Simulation summary

Sc3Au2Zn2 in Cmmm by r²SCAN -> volume 18.3 Å³ per atom
hexagonal Nb$_4$C$_3$P in #194 by r²SCAN -> minimum Nb–C interatomic distance 2.21 Å, minimum Nb–P interatomic distance 2.56 Å